monoclinic BaSn<sub>2</sub>F<sub>10</sub> (#15) by r2SCAN -> elastic stiffness constant C<sub>46</sub> -1.0 GPa
monoclinic Y<sub>2</sub>Ir<sub>2</sub>Zn (#15) by r2SCAN -> elastic stiffness constant C<sub>44</sub> 41.7 GPa, elastic stiffness constant C<sub>55</sub> 44.6 GPa, elastic stiffness constant C<sub>66</sub> 45.7 GPa, elastic stiffness constant C<sub>15</sub> -24.5 GPa, elastic stiffness constant C<sub>25</sub> 12.7 GPa, elastic stiffness constant C<sub>35</sub> 6.2 GPa
hexagonal molybdenum tribromide (MoBr<sub>3</sub>) (#193) by r2SCAN+U+rVV10 -> elastic stiffness constant C<sub>11</sub> 24.0 GPa, elastic stiffness constant C<sub>12</sub> 6.0 GPa, elastic stiffness constant C<sub>13</sub> 4.4 GPa, elastic stiffness constant C<sub>33</sub> 58.8 GPa, elastic stiffness constant C<sub>44</sub> 1.8 GPa
monoclinic MnAl<sub>2</sub>Se<sub>2</sub>S<sub>2</sub> (#5) by r2SCAN -> elastic stiffness constant C<sub>11</sub> 80.6 GPa, elastic stiffness constant C<sub>12</sub> 36.9 GPa, elastic stiffness constant C<sub>13</sub> 15.4 GPa, elastic stiffness constant C<sub>22</sub> 61.5 GPa, elastic stiffness constant C<sub>23</sub> 34.5 GPa, elastic stiffness constant C<sub>33</sub> 67.9 GPa
rhombohedral Mg<sub>2</sub>InSbO<sub>6</sub> (#146) by r2SCAN -> elastic stiffness constant C<sub>11</sub> 296 GPa, elastic stiffness constant C<sub>12</sub> 121 GPa, elastic stiffness constant C<sub>13</sub> 99.9 GPa, elastic stiffness constant C<sub>33</sub> 271 GPa, elastic stiffness constant C<sub>44</sub> 86.2 GPa, elastic stiffness constant C<sub>14</sub> 7.0 GPa
orthorhombic Ca<sub>4</sub>Bi<sub>6</sub>O<sub>13</sub> (#38) by r2SCAN -> elastic stiffness constant C<sub>11</sub> 137 GPa, elastic stiffness constant C<sub>12</sub> 36.2 GPa, elastic stiffness constant C<sub>13</sub> 51.0 GPa, elastic stiffness constant C<sub>22</sub> 88.5 GPa, elastic stiffness constant C<sub>23</sub> 33.1 GPa, elastic stiffness constant C<sub>33</sub> 132 GPa
monoclinic WCoPt<sub>6</sub> (#12) by r2SCAN -> elastic stiffness constant C<sub>46</sub> -15.7 GPa
orthorhombic ThRh (#63) by r2SCAN -> elastic stiffness constant C<sub>11</sub> 198 GPa, elastic stiffness constant C<sub>12</sub> 77.9 GPa, elastic stiffness constant C<sub>13</sub> 129 GPa, elastic stiffness constant C<sub>22</sub> 130 GPa, elastic stiffness constant C<sub>23</sub> 99.4 GPa, elastic stiffness constant C<sub>33</sub> 174 GPa
triclinic Ti<sub>6</sub>PdN (#2) by r2SCAN -> elastic stiffness constant C<sub>44</sub> 68.3 GPa, elastic stiffness constant C<sub>55</sub> 56.9 GPa, elastic stiffness constant C<sub>66</sub> 47.9 GPa, elastic stiffness constant C<sub>14</sub> -1.8 GPa, elastic stiffness constant C<sub>15</sub> 8.6 GPa, elastic stiffness constant C<sub>16</sub> 14.5 GPa
orthorhombic ScZnGa (#44) by r2SCAN -> elastic stiffness constant C<sub>44</sub> 71.2 GPa, elastic stiffness constant C<sub>55</sub> 77.8 GPa, elastic stiffness constant C<sub>66</sub> 73.3 GPa
tetragonal HgMn(SCN)<sub>4</sub> (#82) by r2SCAN -> elastic stiffness constant C<sub>11</sub> 27.7 GPa, elastic stiffness constant C<sub>12</sub> 7.2 GPa, elastic stiffness constant C<sub>13</sub> 6.7 GPa, elastic stiffness constant C<sub>33</sub> 6.2 GPa, elastic stiffness constant C<sub>44</sub> 4.9 GPa, elastic stiffness constant C<sub>66</sub> 2.8 GPa
orthorhombic KSmF<sub>4</sub> (#62) by r2SCAN -> elastic stiffness constant C<sub>11</sub> 119 GPa, elastic stiffness constant C<sub>12</sub> 54.7 GPa, elastic stiffness constant C<sub>13</sub> 50.4 GPa, elastic stiffness constant C<sub>22</sub> 142 GPa, elastic stiffness constant C<sub>23</sub> 39.0 GPa, elastic stiffness constant C<sub>33</sub> 89.1 GPa
LaIrIn2 (Cmcm) by r2SCAN -> elastic stiffness constant C<sub>44</sub> 44.9 GPa, elastic stiffness constant C<sub>55</sub> 65.0 GPa, elastic stiffness constant C<sub>66</sub> 10.1 GPa
monoclinic LaRuSi<sub>2</sub> (#11) by r2SCAN -> elastic stiffness constant C<sub>46</sub> -5.1 GPa
orthorhombic Cu(AsF<sub>6</sub>)F (#74) by r2SCAN -> elastic stiffness constant C<sub>44</sub> 12.6 GPa, elastic stiffness constant C<sub>55</sub> 14.8 GPa, elastic stiffness constant C<sub>66</sub> 9.1 GPa
triclinic C<sub>9</sub>H<sub>10</sub>NO<sub>9</sub>Sm (#2) by r2SCAN+rVV10 -> elastic stiffness constant C<sub>45</sub> -5.1 GPa, elastic stiffness constant C<sub>46</sub> -0.2 GPa, elastic stiffness constant C<sub>56</sub> -2.1 GPa
orthorhombic Sc<sub>4</sub>PtC<sub>2</sub> (#63) by r2SCAN -> elastic stiffness constant C<sub>11</sub> 224 GPa, elastic stiffness constant C<sub>12</sub> 89.2 GPa, elastic stiffness constant C<sub>13</sub> 77.8 GPa, elastic stiffness constant C<sub>22</sub> 192 GPa, elastic stiffness constant C<sub>23</sub> 102 GPa, elastic stiffness constant C<sub>33</sub> 186 GPa
rhombohedral VSiF<sub>6</sub> (#148) by r2SCAN+U -> elastic stiffness constant C<sub>11</sub> 73.4 GPa, elastic stiffness constant C<sub>12</sub> -13.7 GPa, elastic stiffness constant C<sub>13</sub> 30.5 GPa, elastic stiffness constant C<sub>33</sub> 97.0 GPa, elastic stiffness constant C<sub>44</sub> 63.1 GPa, elastic stiffness constant C<sub>14</sub> -31.1 GPa
triclinic C<sub>10</sub>H<sub>11</sub>NO<sub>4</sub>S (#2) by r2SCAN+rVV10 -> elastic stiffness constant C<sub>45</sub> -1.5 GPa, elastic stiffness constant C<sub>46</sub> 2.0 GPa, elastic stiffness constant C<sub>56</sub> -1.5 GPa
orthorhombic CaLaAgS<sub>3</sub> (#63) by r2SCAN -> elastic stiffness constant C<sub>44</sub> 1.8 GPa, elastic stiffness constant C<sub>55</sub> 25.1 GPa, elastic stiffness constant C<sub>66</sub> 24.8 GPa
monoclinic Li<sub>2</sub>CoSnS<sub>4</sub> (#7) by r2SCAN -> elastic stiffness constant C<sub>44</sub> 20.5 GPa, elastic stiffness constant C<sub>55</sub> 18.6 GPa, elastic stiffness constant C<sub>66</sub> 15.2 GPa, elastic stiffness constant C<sub>15</sub> 0.5 GPa, elastic stiffness constant C<sub>25</sub> -0.1 GPa, elastic stiffness constant C<sub>35</sub> -0.7 GPa
monoclinic Ba<sub>2</sub>AlGe (#11) by r2SCAN -> elastic stiffness constant C<sub>46</sub> 6.4 GPa
tetragonal AgCuHgSiSe<sub>4</sub> (#82) by r2SCAN -> elastic stiffness constant C<sub>16</sub> -0.6 GPa
monoclinic Bi<sub>2</sub>NiTiO<sub>6</sub> (#14) by r2SCAN+U -> elastic stiffness constant C<sub>44</sub> 91.7 GPa, elastic stiffness constant C<sub>55</sub> 77.5 GPa, elastic stiffness constant C<sub>66</sub> 65.7 GPa, elastic stiffness constant C<sub>15</sub> -0.6 GPa, elastic stiffness constant C<sub>25</sub> -1.2 GPa, elastic stiffness constant C<sub>35</sub> 5.2 GPa